DFT (r2SCAN) predicts that tetragonal Cu1 Hg3 Pd5 in I4mm, #107 has a net magnetic moment of 0.00 μB per formula unit.

DFT (r2SCAN) predicts that tetragonal Al1 Cu4 S5 in I-4, #82 has a total spin moment of 0.00 μB/formula unit.

DFT (r2SCAN) predicts that monoclinic Ag1 Pt1 Rb1 in Pc, #7 has a net moment of 0.00 μB/formula unit.

DFT (r2SCAN) gives monoclinic B2 F8 Li1 Na1 in C2/m, #12 a net magnetic moment per f.u. of 0.00 μB.

DFT (r2SCAN) gives cubic Fe4 Sr1 Zr1 in F-43m, #216 (remark: another spin order may be lower) a magnetic moment of 7.55 μB per formula unit.

hybrid DFT (HSE06) gives rhombohedral manganese monofluoride (MnF) in R-3m, #166 a magnetic moment per formula unit of 0.00 μB.

r2SCAN+U+rVV10 gives monoclinic Ga2 O4 Sn1 V1 in P21/m, #11 (remark: the magnetic order is undecided) a total magnetic moment of 0.00 μB per formula unit.

DFT (r2SCAN) predicts that PtSnS in P213 has a total magnetic moment of 0.00 μB per formula unit.

DFT (r2SCAN) predicts that Bi8In4Nb3TcO28 in P1 (remark: the magnetic order is undecided) has a magnetic moment of 2.00 μB/formula unit.

r2SCAN+rVV10 gives tetragonal Cu1 In1 Ti2 in I4/mmm, #139 a magnetic moment of 0.00 μB per formula unit.

DFT (r2SCAN) predicts that Sn3O4 in P42/mbc has a net magnetic moment per f.u. of 0.00 μB.

DFT (r2SCAN) gives Li2TaVS4 in P-6m2 a net magnetic moment of 0.00 μB per formula unit.

DFT (r2SCAN) gives tetragonal As1 Co6 Ge2 Ti3 in I4/mmm, #139 a net magnetic moment of 7.00 μB/formula unit.

DFT (PBE) gives tetragonal Ga4 Ir2 Li1 Na1 in P4/mmm, #123 a net moment of 0.00 μB/formula unit.

hybrid DFT (HSE06) gives GdAuOS in Cmme (remark: another spin order may be lower) a magnetic moment of 7.0 μB per formula unit.

DFT (r2SCAN) predicts that orthorhombic Au2 O8 Pd5 in Fdd2, #43 has a net magnetic moment of 0.00 μB/formula unit.

DFT (r2SCAN) predicts that NbPd3Te in Amm2 has a net magnetic moment per f.u. of 0.1 μB.

r2SCAN+rVV10 gives olivine-type lithium cobalt arsenate a total spin moment per formula unit of 0.00 μB.

DFT (LDA) predicts that alpha-manganese sulphate (remark: other calculations of this phase find no net moment) has a total spin moment of 5.00 μB per formula unit.

hybrid DFT (HSE06) gives monoclinic Al1 Ba3 N3 in C2/m, #12 a total spin moment per formula unit of 0.00 μB.

DFT (PBEsol) predicts that orthorhombic Co4 Dy1 Ti4 Y1 in Cmmm, #65 (remark: another spin order may be lower) has a net magnetic moment per f.u. of 4.87 μB.

r2SCANh predicts that monoclinic Hg1 Mg2 Se3 in Cc, #9 has a total spin moment of 0.00 μB/formula unit.

DFT (r2SCAN) predicts that rhombohedral Bi1 Cr2 O6 Sb1 in R3, #146 (remark: another spin order may be lower) has a net magnetic moment of 6.0 μB per formula unit.

r2SCAN+rVV10 gives orthorhombic Bi2 Mn1 Rh1 Sb1 in Cmmm, #65 a total magnetic moment per formula unit of 0.00 μB.

DFT (r2SCAN) predicts that tetragonal Cr1 O10 Si4 Zn1 in P4/ncc, #130 (remark: other calculations of this phase find no net moment) has a magnetic moment of 4.0 μB/formula unit.

OFR2 gives Co3NiCu2 in Amm2 (remark: another spin order may be lower) a magnetic moment of 5.80 μB/formula unit.

r2SCAN+rVV10 gives Sr4Sb2N in I4/mmm a total magnetic moment of 0.34 μB/formula unit.

optB88-vdW predicts that tetragonal Ni1 Pt2 V1 in P4/mmm, #123 has a magnetic moment of 1.15 μB per formula unit.

r2SCAN+rVV10 gives tetragonal As4 Se8 Si1 in P-4, #81 a net magnetic moment of 0.00 μB per formula unit.

DFT (r2SCAN) gives Ge2TeO6 in P-31m a magnetic moment of 0.00 μB per formula unit.

DFT (r2SCAN) gives orthorhombic P2 Pd2 Rb1 in Cmcm, #63 a total spin moment of 0.00 μB/formula unit.

DFT (r2SCAN) gives MgAu3Al5 in Imm2 a magnetic moment of 0.00 μB per formula unit.